Computed values

RbAlO2 (Cmce) by r²SCAN => density 3.60 g cm⁻³, energy above the lowest-energy combination of other phases 41 meV per atom
B5P3S3 (Pmm2) by r²SCAN => density 2.88 g cm⁻³, cohesive energy 4.98 eV per atom
Mg5Be3B12 (R-3m) by GGA-PBE => density 2.52 g cm⁻³, cohesive energy 4.73 eV per atom, DOS at the Fermi level 0.17 per eV per atom
Pd2LaGe (#62) by r2SCAN+rVV10 => density 8.99 g cm⁻³, energy above the lowest-energy combination of other phases 2 meV per atom, cohesive energy 5.21 eV per atom, DOS at the Fermi level 0.40 per eV per atom
AuS2 (C2/c) by r2SCAN+rVV10 => density 6.21 g cm⁻³, energy above the lowest-energy combination of other phases 104 meV per atom, cohesive energy 3.27 eV per atom
Au7Y (#225), spin-restricted by r²SCAN => density 16.30 g cm⁻³, cohesive energy 3.76 eV per atom, DOS at the Fermi level 0.22 per eV per atom
Rb2KWO3F3 (Fmm2) by r²SCAN => density 4.61 g cm⁻³, cohesive energy 4.82 eV per atom
Ba3PBr3 (#65) by r²SCAN => density 3.96 g cm⁻³, cohesive energy 4.04 eV per atom
InLiSi2As4 (#82) by r2SCAN+rVV10 => density 4.38 g cm⁻³, energy above the lowest-energy combination of other phases -2 meV per atom, cohesive energy 3.58 eV per atom
CsAu4 (P63/mmc) by r2SCAN+rVV10 => density 9.28 g cm⁻³, cohesive energy 3.29 eV per atom, DOS at the Fermi level 0.266 per eV per atom
FeMn3Th2 (#5) by r²SCAN => density 9.67 g cm⁻³, cohesive energy 4.32 eV per atom, DOS at the Fermi level 1.09 per eV per atom
CuKF6 (#148) by r²SCAN => density 3.36 g cm⁻³, cohesive energy 2.88 eV per atom
LiNH3Br (#11) by r2SCAN+rVV10 => density 2.31 g cm⁻³, energy above the lowest-energy combination of other phases 20 meV per atom, cohesive energy 3.33 eV per atom
double perovskite BiLuBa2O6 by r²SCAN => density 8.07 g cm⁻³, energy above the lowest-energy combination of other phases -95 meV per atom, cohesive energy 5.45 eV per atom
Rh3SrO6 (#162) by r²SCAN => density 5.80 g cm⁻³, cohesive energy 4.90 eV per atom, DOS at the Fermi level 0.21 per eV per atom
Ta2O5 (#65) by r²SCAN => density 7.60 g cm⁻³, energy above the lowest-energy combination of other phases 14 meV per atom, cohesive energy 7.38 eV per atom [experimental value: Ta2O5 (rhombic): density = 8.2 g/cm³, cohesive energy = 7.1745 eV per atom (0 K)]
Cr2VC2 (#63) by GGA-PBE => density 6.44 g cm⁻³, energy above the lowest-energy combination of other phases 84 meV per atom, cohesive energy 6.07 eV per atom, DOS at the Fermi level 0.76 per eV per atom
HgTe2O5 (#14) by r2SCAN+rVV10 => density 6.86 g cm⁻³, energy above the lowest-energy combination of other phases 58 meV per atom, cohesive energy 3.41 eV per atom
NaSbP2Se6 (#4) by r2SCAN+rVV10 => density 4.42 g cm⁻³, energy above the lowest-energy combination of other phases 13 meV per atom, cohesive energy 3.11 eV per atom
Sc2Se3 (#166) by r²SCAN => density 4.34 g cm⁻³, energy above the lowest-energy combination of other phases 66 meV per atom, cohesive energy 5.03 eV per atom [experimental value: Sc2Se3 (Fddd): cohesive energy = 4.91 eV per atom (heats of formation); Sc2Se3 (Sc2S3 type, orthorhombic, Fddd): density = 4.55 g/cm³ (298 K)]
Rb2ScF5 (P4/mmm) by r²SCAN => density 3.18 g cm⁻³, cohesive energy 4.89 eV per atom
FeTa2 (#140) by r²SCAN => density 14.73 g cm⁻³, energy above the lowest-energy combination of other phases 58 meV per atom, cohesive energy 6.87 eV per atom, DOS at the Fermi level 0.80 per eV per atom
NaMnWBr6 (P312) by r2SCAN+U => density 4.52 g cm⁻³, energy above the lowest-energy combination of other phases 32 meV per atom
Ta2Ti3N6 (#12) by r²SCAN => density 8.53 g cm⁻³, cohesive energy 6.96 eV per atom, DOS at the Fermi level 0.33 per eV per atom